## strontium orthostannate in P4_2/ncm, no. 138, inner-shell 3d5/2 electrons of Sn atoms
hybrid DFT (HSE06) results
binding energy from the valence band top: 480.67 eV